Calculated properties

hexagonal InZr₄SbN₂ in #187 by r²SCAN => hull distance 101 meV/atom, cohesive energy of the solid 5.87 eV/atom, density of states at the Fermi level 0.52 per eV per atom, band value of the electronic specific heat coefficient 9.76 mJ/(mol K²), ρ 7.46 g/cc, ΔH_f (incl. SOC) -1.212 eV/atom
La2Co5Zn5 in Pmmm by r²SCAN => hull distance 107 meV/atom, cohesive energy of the solid 3.36 eV/atom, density of states at the Fermi level 0.58 per eV per atom, band value of the electronic specific heat coefficient 16.3 mJ/(mol K²), ρ 7.73 g/cc